Within AM05, neutral Ti on the Zr site in ordered Zr₀.₅Ti₀.₅Zn₂ (F-43m) (24-atom cell, from the pure elements) (remark: doubtful: it includes the strain energy of another functional's geometry) is found to have a ΔEf of 0.5 eV.

Within HSE06, BaAl₄Sb₂O₁₂ (I4/m) is found to have a net spin moment of 0.0 μB per atom.

Ge₄Se₉ (Pca2₁) was studied in r²SCAN+rVV10 and r²SCAN (remark: signs depend on the cell's orientation), where its piezoelectric tensor component e15 equals 0.05 C m⁻², its piezoelectric tensor component e24 equals 0.01 C m⁻², its piezoelectric tensor component e31 equals -0.01 C m⁻², its piezoelectric tensor component e32 equals 0.02 C m⁻² and its piezoelectric tensor component e33 equals 0.04 C m⁻².

Within the study of adsorption in HSE06+D4 (starting from r²SCAN+rVV10's structures), the (102) Cu₂BeSiTe₄ surface (I-42m) (remark: at this coverage) is found to have an adsorption energy of oxygen from HSE06 with the D4 dispersion correction of 0.42 eV.

Within r2SCAN, the F 1s core level of Ag7NiF12 (R-3) (reference: LiF, in space group 225) is found to have a BE shift of 0.29 eV, an initial-state term of the binding energy shift ΔEB of 3.38 eV and a core-hole screening contribution to the binding energy shift of -3.08 eV.

intermetallic MgIn₈ (I4/mmm) was studied in r²SCAN+rVV10, where its V/N equals 25 Å3/atom.

Within r2SCAN, the In₀.₅Al₀.₅As/In₀.₅Ga₀.₅As(001) heterojunction is found to have a valence band discontinuity ΔEv (positive if higher in In₀.₅Al₀.₅As) of -0.21 eV and a conduction band discontinuity ΔEc (positive if higher in In₀.₅Al₀.₅As) of 0.67 eV.

Within r²SCAN + spin-orbit coupling, Fe(C4H4N8)(SCN)2·2H2O (P-1) (remark: The undoped crystal's own electrons and holes change the coefficient by 10 μV/K or more up to 10¹⁹ per cm³ at 600 K and up to 10²⁰ at 900 K, and the second set's often at heavier doping and lower temperature too. Those values hang on the gap, and on giving electrons and holes the same relaxation time. r2SCAN usually makes a gap too narrow; The holes are so heavy that they may hop rather than move in bands, which the calculation assumes) is found to have a relaxation-time-normalized electrical conductivity of the undoped crystal along its most conductive axis at 600 K of 0.018 ×10¹⁸ per Ω m s, a relaxation-time-normalized electrical conductivity of the undoped crystal along its most conductive axis at 900 K of 0.17 ×10¹⁸ per Ω m s, a second-highest principal conductivity over scattering time at 600 K without doping of 0.014 ×10¹⁸ per Ω m s, a second-highest principal conductivity over scattering time at 900 K without doping of 0.14 ×10¹⁸ per Ω m s, an electrical conductivity divided by relaxation time (undoped, third-best conducting axis, 600 K) of 0.0047 ×10¹⁸ per Ω m s and an electrical conductivity divided by relaxation time (undoped, third-best conducting axis, 900 K) of 0.045 ×10¹⁸ per Ω m s.